crystal & space group & theory & result \\
\hline
Sr2BeO3 (strontium beryllium oxide) & Cmce & r2SCAN & D_calc 4.85 g/cm3; formation energy ΔEcp relative to the most competing phases 15 meV/atom; E_coh 5.62 eV per atom \\
Nb3Pb2 intermetallic & P4/mbm & r2SCAN & electronic density of states near the Fermi level (within about 0.2 eV) 0.684 states/eV per atom \\
SmCuGa3 intermetallic & I4mm & r2SCAN & plasma frequency 4.94 eV; root-mean-square Fermi velocity 8.13 ×10⁵ m/s; product of resistivity and mean free path 18.0 ×10⁻¹⁶ Ω m²; min. plasma freq. 4.05 eV; largest principal plasma frequency 5.33 eV; ρ0λ along the best axis 16.5 ×10⁻¹⁶ Ω m² \\
La2Cu5PdNi4 intermetallic & Cmmm & MACE-MPA-0 (machine-learned potential) & bulk modulus B0 109 GPa \\